Simulation summary

[r²SCAN] silver orthovanadate (I-42m): enthalpy of formation = -1.23 eV per atom